formula & space group & functional & remark & total spin moment [μB per formula unit] \\
\hline
Lu2SbS3I3 & P21/m & r2SCAN+D4 & - & 0.00 \\
WOCl₂ (tungsten oxydichloride) & C2/m & r2SCAN+rVV10 & - & 0.00 \\
RbGeI₃ (rubidium germanium iodide) & Pnma & r2SCAN+rVV10 & - & 0.00 \\
LaCo₅ & Cccm & DFT (PBEsol) & another spin order may be lower & 6.54 \\
BiSbO2S & Cmc21 & DFT (r2SCAN) & - & 0.00 \\
CsZnPS₄ & I4̄ & r2SCAN+rVV10 & - & 0.00 \\
CaTa₂V₂O₁₁ & R3̄m & DFT (r2SCAN) & - & 0.00 \\
CsNa2Lu7O12 & C2/m & DFT (r2SCAN) & - & 0.00 \\